Calculated properties

compound; space group; case; functional; remark; result
CdTlGaSe2Te2; C2; on the lattice of CdInGaSe2Te2; DFT-r2SCAN; -; lowest zone-centre optic mode frequency (negative when imaginary) 42.38 1/cm
chalcopyrite silver gallium diselenide; I-42d, No. 122; Ga_Se, growth conditions giving the lowest defect formation energy; r²SCAN+rVV10 with HSE06 band edges; further charges may be stable; "ΔE_f(q = +3) with the Fermi energy at the VBM 2.01 eV; ΔE_f(q = +2) with the Fermi energy at the VBM 2.52 eV; ΔE_f(q = +1) with the Fermi energy at the VBM 2.04 eV; ΔE_f(q = 0) with the Fermi energy at the VBM 2.79 eV; ΔE_f(q = -1) with the Fermi energy at the VBM 3.85 eV; ΔE_f(q = -2) with the Fermi energy at the VBM 6.22 eV"
ScBe2B; Cmcm, No. 63; -; DFT-r2SCAN; -; magnetization M 0.00 μB/atom
La2Ti2O5Se2; C2/m, No. 12; temperature: 300 K; DFT-r2SCAN; -; "phonon frequency below which 50% of the heat is carried for a grain size of 100 nm 78 1/cm; phonon frequency below which 90% of the heat is carried for a grain size of 100 nm 286 1/cm"
MnAg3; Imma; (112) surface; DFT-r2SCAN; -; E_vac − E_F 4.27 eV
EuPdP; P63/mmc, No. 194; -; DFT-r2SCAN; -; "ε_2 at 0.5 eV excluding the intraband (Drude) term 22; ε_2 at 0.75 eV excluding the intraband (Drude) term 33; ε_2 at 1 eV excluding the intraband (Drude) term 27; ε_2 at 1.25 eV excluding the intraband (Drude) term 13; ε_2 at 1.5 eV excluding the intraband (Drude) term 10; ε_2 at 2 eV excluding the intraband (Drude) term 10"
LaGaTeO6; P-31c, No. 163; -; DFT-r2SCAN; -; "La-site V_zz -11.1 ×10²¹ V/m²; (V_xx − V_yy)/V_zz at the La site 0.00; size of the La NMR quadrupolar coupling C_Q 55.5 MHz; maximum lanthanum nuclear quadrupole resonance (NQR) frequency 11.9 MHz; Ga-site V_zz 1.52 ×10²¹ V/m²; (V_xx − V_yy)/V_zz at the Ga site 0.00"
Hf4N3; R3m, No. 160; -; DFT-r2SCAN; -; formation energy per atom -1.64 eV atom⁻¹
Mg5PdCu4 (110) surface; P4/mmm, No. 123; 8.8 Å thick; SOGGA; -; electronic DOS in a window of about ±0.2 eV centered on the Fermi energy 0.395 states/eV per atom
RuRh4Ti5; P4/mmm, No. 123; -; DFT-r2SCAN; -; "calculated density 8.512 g/cc; average distance from each atom to its closest neighbor 2.667 angstrom; lattice constant a 3.130 angstrom; lattice constant c 14.98 angstrom; average first-shell bond length around the Ti site 2.768 angstrom"
NbV2C2; R-3m, No. 166; -; DFT-r2SCAN; -; electronic density of states at the Fermi level N(E_F) 0.49 per eV per atom
rubidium hydroxide; P21/m, No. 11; -; DFT-HSE06; -; computed minimum direct energy gap 4.99 eV
La3MnFeS7; P63, No. 173; -; DFT-r2SCAN; -; "bulk-to-shear modulus ratio 2.07; speed of longitudinal sound waves 4.67 km/s; transverse sound velocity 2.53 km/s; Debye-averaged speed of sound 2.83 km/s; Debye characteristic temperature 296 K; amorphous limit of the lattice thermal conductivity 0.67 W/mK"
SrMgSi; Pnma, No. 62; V_Si×, silicon-rich environment; DFT-r2SCAN; -; E_form 2.53 eV
Na3Eu3AlP4; P63mc, No. 186; -; DFT-r2SCAN; -; site-projected magnetic moment of Eu 6.84 Bohr magnetons
Ti–Zn–Ta–O glass (26.5 at.% Ti, 5.9 at.% Zn, 2.4 at.% Ta and 65.1 at.% O); -; -; r²SCAN+rVV10; "a learned potential made the glass; this method failed its lab check; its conductivities tend to be low"; "κ_AF at 100 K 0.496 W/mK; κ_AF at 150 K 0.728 W/mK; κ_AF at 200 K 0.899 W/mK; κ_AF at 250 K 1.02 W/mK; κ_AF at 400 K 1.22 W/mK; κ_AF at 500 K 1.28 W/mK"